1. Y2AgF7 [R-3m]: r²SCAN single-crystal elastic constant C11 146 GPa, single-crystal elastic constant C12 57.2 GPa, single-crystal elastic constant C13 44.0 GPa, single-crystal elastic constant C33 124 GPa, single-crystal elastic constant C44 17.9 GPa, single-crystal elastic constant C14 7.2 GPa
2. Ti6CuZn [P4/mmm], neutral Cu vacancy, 32-atom cell: HISS (remark: doubtful: the average over energy may be far from the value at the Fermi level itself, and can even change the other way) DOS within ~0.4 eV of E_F 0.868 states/eV per atom
3. PbCu16Be7Ge7SiSe32 [P-42m]: HSE06 atomic volume 21.0 Å^3/atom
4. Pa1 Pd1 Rb1 S3 [#63]: r2SCAN+rVV10 electron effective mass along a 3.7 m_e
5. Ge1 Pt5 [#12]: r²SCAN ρλ along the worst axis 17.5 ×10⁻¹⁶ Ω m²
6. fcc Ag(100) deposited on tetragonal Ba3TiS5(001): r2SCAN+rVV10 shortest nearest-neighbour distance across the interface 2.65 Å, interfacial dipole 0.415 eV
7. Ga2 Pd4 Sr1 [#136]: r²SCAN density of electronic states at ε_F 0.43 per eV per atom
8. Mg2MnIBr5 [Cm], spins alternating (001) planes: PBEsol+SOC magnetic moment per atom 0.00 Bohr magnetons per atom
9. Ga1 In1 O8 P2 [#5]: PET-OMat-S (machine-learned potential) lowest Γ-point phonon frequency excluding acoustic modes (imaginary reported as negative) 70.07 cm^-1
10. Bi2 Hf3 Rh1 Zr3 [#189]: r²SCAN density of electronic states at ε_F 0.60 per eV per atom
11. Al3 Hf3 Mn1 Si2 [#189]: r²SCAN largest sphere-integrated spin magnetisation 1.91 Bohr magnetons
12. Co1 Mn3 P4 [#6]: r²SCAN cobalt electric field gradient (V_zz) 1.34 ×10²¹ V/m², asymmetry parameter η of the Co EFG tensor 0.39, Co quadrupolar coupling magnitude 13.6 MHz, highest nuclear quadrupole resonance frequency of cobalt 2.87 MHz
13. hexagonal AlN(10-10) deposited on bcc W(100): r2SCAN+rVV10 (remark: this method missed its lab check) total (electronic + ionic) dielectric constant of the film's bulk phase along the interface normal 7.74, high-frequency relative permittivity ε_∞ of the film's bulk crystal along the interface normal 4.19
14. Ca4 Fe1 N4 [#73]: HSE06 calculated band gap 1.70 eV
15. Ba3GeO [Pnma], holes: r2SCAN+SOC (remark: The undoped crystal's own electrons and holes change the coefficient by 10 μV/K or more up to 10¹⁹ per cm³ at 600 K and up to 10²⁰ at 900 K, and the second set's often at heavier doping and lower temperature too. Those values hang on the gap, and on giving electrons and holes the same relaxation time. r2SCAN usually makes a gap too narrow. HSE06 gives these bands a gap of 0.57 eV) S at carrier concentration 1e+18 cm⁻³ and T = 300 K 566 μV/K, S at carrier concentration 1e+19 cm⁻³ and T = 300 K 370 μV/K, S at carrier concentration 1e+20 cm⁻³ and T = 300 K 187 μV/K, S at carrier concentration 1e+21 cm⁻³ and T = 300 K 59 μV/K
16. Ti6Al2C [Fm-3m]: G0W0 from r2SCAN G0W0 electron lifetime at 2 eV 3.6 fs, G0W0 electron inelastic scattering length at 2 eV 0.6 nm, G0W0 electron inelastic scattering length at 5 eV 0.3 nm, G0W0 hole lifetime at 2 eV 3.7 fs, hole λ_inel (2 eV, G₀W₀) 0.7 nm